compound  symmetry  functional  field gradient Vzz (Zr) [×10²¹ V/m²]  field gradient's asymmetry (Zr)  quadrupole coupling size (Zr) [MHz]  highest NQR line (Zr) [MHz]  field gradient Vzz (Ti) [×10²¹ V/m²]  field gradient's asymmetry (Ti)
NiTiZr₄  P4/mcc  DFT-r2SCAN  7.64  0.03  32.5  9.75  -4.59  0.00